First-principles data

| crystal | space group | case | functional | film's refractive index n at 365 nm | film's extinction coefficient k at 365 nm |
|---|---|---|---|---|---|
| Dy5AuTl4 | P4/mmm, tetragonal | gap: HSE06, wavelength: 365, period: 100, width: 30, height: 150 | PBEsol, with independent particles | 1.70 | 2.66 |
| YNiAs | P6_3/mmc, hexagonal | gap: HSE06, wavelength: 365, period: 100, width: 30, height: 150 | PBEsol, with independent particles | 2.87 | 1.70 |
| HfIn4C4 | P-3m1, trigonal | gap: own, wavelength: 365, period: 100, width: 30, height: 150 | PBEsol, with independent particles | 3.24 | 2.20 |
| Zr2Ir2GeTe | P-4m2 | gap: HSE06, wavelength: 365, period: 100, width: 30, height: 150 | PBEsol with the gap of HSE06, with independent particles | 4.87 | 2.12 |